According to HSE06, C7H14CuN4S2 (P21, No. 4) has a calculated band gap of 3.1 eV.
At the HSE06 level, Ag2CaGeS4 (I222, No. 23) shows a calculated band gap of 1.3 eV.
According to HSE06, B3Ba7BrO13Si (P63mc, No. 186) has a calculated band gap of 6.1 eV.
According to HSE06, the (100) surface of indium aluminum arsenide InAl5As6 (C2, No. 5) (18.3 Å film) has a calculated band gap of 1.6 eV.
According to r²SCANh, BiCu3S3 (P212121) has a calculated band gap of 1.6 eV. Experiment gives BiCu3S3 (P212121) an optical gap of 1.45 eV (approximate value).
According to HSE06, Ca2Sc6O (Fm-3m) has a calculated band gap of 0.0 eV.
According to HSE06, Cs2TlBiF6 (Fm-3m) has a calculated band gap of 3.9 eV.
According to HSE06, the potassium manganese technetium oxide KMnTc2O8 (P-3m1, No. 164) has a calculated band gap of 0.0 eV.